First-principles data

NaNH<sub>2</sub> (sodium amide) (space group Pmmn) by r2SCAN+D3 => total spin moment 0.00 μB/formula unit
Al<sub>4</sub>FeCr<sub>3</sub> (space group P4/mmm) by DFT (r2SCAN) (remark: not the ground state) => total spin moment 10.27 μB/formula unit